| crystal | space group | system | method | remark | defect formation enthalpy ΔHf [eV] |
|---|---|---|---|---|---|
| MgNi3B2 | P6422 | neutral vacant Mg site (Vac(Mg)), Mg-rich | r2SCAN meta-GGA | - | 1.8 |
| Pt2CuAl6 | Immm | neutral Al-on-Cu antisite, 36-atom cell, from the pure elements | r2SCAN meta-GGA | - | 0.7 |
| Cd4Hg3ZnS8 | Pm | neutral vacant S site (Vac(S)) (site 7 of 8), 32-atom cell, from the pure elements | r2SCAN+SOC | doubtful: it includes the strain energy of another functional's geometry | 3.0 |
| CeRhAl | Pnma | neutral vacant Al site (Vac(Al)), Al-rich | r2SCAN meta-GGA | - | 2.3 |
| LaZn4 | Cmcm | neutral Zn vacancy (site 3 of 3), 30-atom cell, Zn-rich | optB88-vdW | doubtful: it includes the strain energy of another functional's geometry | 1.3 |
| Ba2Zn4GaSi3 | P-4m2 | neutral vacant Ga site (Vac(Ga)), Ga-rich | r2SCAN meta-GGA | - | 0.6 |
| Sn3Si2 | Cm | neutral vacant Sn site (Vac(Sn)) (site 5 of 6), 30-atom cell, Si-rich | BLYP | doubtful: it includes the strain energy of another functional's geometry | 0.0 |
| Al3PAs2 | Pm | neutral vacant As site (Vac(As)) (site 3 of 4), 48-atom cell, from the pure elements | HSE06 hybrid DFT | - | 4.6 |
| RbBeF3 | P212121 | neutral vacant F site (Vac(F)) (site 3 of 3), 40-atom cell, from the pure elements | r2SCAN meta-GGA | - | 7.1 |
| YZnGe | P63/mmc | neutral vacant Y site (Vac(Y)), site 2b at 0 0 0.25, Y-rich | r2SCAN meta-GGA | - | 2.9 |
| La2ScPdO6 | C2/m | neutral H at an interstitial site (H(i)), 30-atom cell, from the pure elements | OFR2 | doubtful: it includes the strain energy of another functional's geometry | -0.4 |
| Ca5Ga3 | Fmmm | neutral Ca antisite on the Ga site (Ca(Ga)) (site 2 of 3), 32-atom cell, Ga-rich | HSE06 hybrid DFT | doubtful: it includes the strain energy of another functional's geometry | 2.9 |
| TiMo5Al2 | R-3m | neutral vacant Al site (Vac(Al)), 32-atom cell, from the pure elements | r2SCAN+SOC | doubtful: it includes the strain energy of another functional's geometry | 0.6 |
| RbAg2In3 | Cmcm | neutral vacant In site (Vac(In)), In-rich | r2SCAN meta-GGA | - | 1.1 |
| Cu2HfTe3 | C2/m | neutral vacant Cu site (Vac(Cu)), site 4i at 0.29 0 0.58, Cu-rich | r2SCAN meta-GGA | - | 0.0 |
| Ga2AlNP2 | Cm | neutral Ga antisite on the Al site (Ga(Al)) (next to 1 N), 36-atom cell, from the pure elements | r2SCAN meta-GGA | - | 0.5 |
| VIn2AlO6 | R3 | neutral vanadium antisite on the In site (site 2 of 2), 40-atom cell, from the pure elements | r2SCAN+rVV10 | doubtful: it includes the strain energy of another functional's geometry | -1.7 |
| Ag3TaO4 | C2/c | neutral vacant O site (Vac(O)), site 8f at 0.14 0.27 0.73, O-rich | r2SCAN meta-GGA | - | 3.2 |
| Gd3BiO3 | C2/m | neutral Gd vacancy, site 4i at 0.13 0 0.9, Gd-rich | r2SCAN meta-GGA | - | 2.4 |
| Ge7Si5C2 | R3m | neutral Si vacancy (next to 4 Ge), 42-atom cell, from the pure elements | GGA-PBEsol | - | 1.0 |
| Sn2Si5CGe6 | P1 | neutral Si vacancy (site 2 of 3), 42-atom cell, from the pure elements | HSE06 hybrid DFT | doubtful: it includes the strain energy of another functional's geometry | 2.8 |
| MgZn7S7Te | P1 | neutral S vacancy (site 5 of 7), 32-atom cell, from the pure elements | DFT-LDA | doubtful: it includes the strain energy of another functional's geometry | 3.9 |
| RhSbS | P213 | neutral vacant Rh site (Vac(Rh)), Rh-rich | r2SCAN meta-GGA | - | 3.8 |
| Ti5In2 | C2/m | neutral H at an interstitial site (H(i)), 28-atom cell, Ti-rich | r2SCAN meta-GGA | - | -0.8 |
| Ti3Nb2Al2C3 | R-3m | neutral vacant Al site (Vac(Al)), 40-atom cell, from the pure elements | GGA-PBEsol | - | 3.4 |
| Y3Ru | Pnma | neutral vacant Ru site (Vac(Ru)), Ru-rich | r2SCAN meta-GGA | - | 1.7 |
| Al6BP7 | R3m | neutral Al vacancy (site 5 of 6), 56-atom cell, from the pure elements | MACE-MPA-0+D3(BJ) (machine-learned potential) | - | 3.3 |
| YCuSb2 | P4/nmm | neutral Sb vacancy, site 2b at 0.75 0.25 0.5, Sb-rich | r2SCAN meta-GGA | - | 0.6 |
| In3AlAsSb3 | P3m1 | neutral As antisite on the Sb site (As(Sb)) (site 1 of 3), 32-atom cell, from the pure elements | GGA-PBEsol | - | -0.3 |
| Ba7Ir12B12 | R-3m | neutral vacant Ir site (Vac(Ir)), site 18h at 0.13 0.87 0.14, Ir-rich | r2SCAN meta-GGA | - | 2.2 |
| In3SnO6 | R-3 | neutral vacant In site (Vac(In)), In-rich | r2SCAN meta-GGA | - | -1.6 |
| Sn4Ge5Si7 | P3m1 | neutral vacant Si site (Vac(Si)) (site 2 of 7), 48-atom cell, from the pure elements | TM | doubtful: it includes the strain energy of another functional's geometry | 0.9 |